Computed values

Calculations on CuMn2O3 (space group #2) with r2SCAN+U yield a formation energy of -1.65 eV per atom.

With r2SCAN+U+rVV10, we obtain for MoS2Br12 (space group #12) a formation energy of -0.22 eV per atom.

With r2SCAN meta-GGA, we obtain for ordered Hf2BiSb0.5P0.5 (space group #164) a formation energy of -0.62 eV per atom.

Calculations on MgFe2P2 (space group I4/mmm) with r2SCAN meta-GGA yield a formation energy of -0.45 eV per atom.

Calculations on La9Ru4In5 (space group #139) with r2SCAN meta-GGA yield a formation energy of -0.53 eV per atom.

Calculations on TiPt2Se4Te2 (space group #164) with r2SCAN+D3(BJ) yield a formation energy of -0.68 eV per atom.

With r2SCAN+rVV10, we obtain for ordered SnTe0.5Se0.5 (space group #160) a formation energy of -0.35 eV per atom.

Calculations on SrReN3 (space group Pbcm) with r2SCAN+rVV10 yield a formation energy of -0.68 eV per atom.

With PBE0, we obtain for Y4Al2O9 (space group P21/c) a formation energy of -3.56 eV per atom.

Calculations on ZrAuAl2 (space group P4/mmm) with r2SCAN meta-GGA yield a formation energy of -0.61 eV per atom.

With r2SCAN meta-GGA, we obtain for CrCuAu6 (space group #123) a formation energy of -0.04 eV per atom.

Calculations on RbCuZrS3 (space group #63) with BLYP yield a formation energy of -1.33 eV per atom.

Calculations on Hf2Ta3Bi4 (space group #8) with PET-MAD-S 1.6 (machine-learned potential) yield a formation energy of 0.06 eV per atom.

Calculations on MgNiSn2 (space group #65) with r2SCAN meta-GGA yield a formation energy of -0.12 eV per atom.

With r2SCAN meta-GGA, we obtain for LuSn2 (space group #63) a formation energy of -0.51 eV per atom.

With r2SCAN meta-GGA, we obtain for MnNbGaC (space group P-6m2) a formation energy of -0.36 eV per atom.

With BEEF-vdW, we obtain for La8Bi2Te4SeS (space group C2/m) a formation energy of -1.55 eV per atom.

With DFT-LDA, we obtain for ordered Ga0.5Al0.5Cl2 (space group #14) (remark: doubtful: it includes the strain energy of another functional's geometry) a formation energy of -1.46 eV per atom.

With DFT (PBEsol), we obtain for K2Li2ThS4 (space group #12) a formation energy of -1.60 eV per atom.

Calculations on Na2TlNpBr8 (space group #10) with r2SCAN+rVV10 yield a formation energy of -1.41 eV per atom.

With r2SCAN meta-GGA, we obtain for TaPt2B (space group #63) (no spin) a formation energy of -0.56 eV per atom.

Calculations on NiGaSn (space group #216) with HSE06 hybrid DFT (remark: doubtful: it includes the strain energy of another functional's geometry) yield a formation energy of -0.30 eV per atom.

Calculations on Mg4RhPd (space group #123) with DFT (PBEsol) yield a formation energy of -0.43 eV per atom.

With r2SCAN meta-GGA, we obtain for Sc2CoCu2 (space group #139) a formation energy of -0.27 eV per atom.

With PET-OMat-S (machine-learned potential), we obtain for Co7Pt (space group Fm-3m) a formation energy of 0.00 eV per atom.

Calculations on TiGeSi (space group #123) with optB88-vdW (remark: doubtful: it includes the strain energy of another functional's geometry) yield a formation energy of -0.13 eV per atom.

With r2SCAN+rVV10, we obtain for KLaSi(CN2)4 (space group #18) a formation energy of -0.63 eV per atom.

Calculations on Sr3Rh3Sn (space group Cmcm) with r2SCAN meta-GGA yield a formation energy of -0.47 eV per atom.

Calculations on Sc6PdGa2 (space group #71) with r2SCAN meta-GGA yield a formation energy of -0.53 eV per atom.

Calculations on Zr5Al2C3 (space group #166) with PET-OMAD-S (machine-learned potential) yield a formation energy of -0.77 eV per atom.

Calculations on sinoite (disilicon dinitride oxide) with HSEsol yield a formation energy of -1.84 eV per atom. In the lab, Si2ON2 (Cmc21) shows a formation enthalpy of -887.5 kJ/mol (sinoite, 298.15 K).

With r2SCAN meta-GGA, we obtain for ScCu12 (space group #139) a formation energy of -0.04 eV per atom.